First-principles data

According to dielectric-dependent PBE0, a GaN channel with an amorphous Ta0.6Hf0.4O2.3 dielectric (remark: a learned potential made the glass) has a calculated band-gap energy of the gate insulator of 5.635 eV. At the dielectric-dependent PBE0 level, a GaN channel with an amorphous Sr0.9Al0.1O1.05 dielectric (remark: a learned potential made the glass) shows a calculated band-gap energy of the gate insulator of 4.511 eV.